Formula; Space group; Method; Minimum optical phonon frequency ω_min at the Γ point (imaginary modes negative) [cm⁻¹]
Ru₂Nb; #227; r²SCAN; -128.0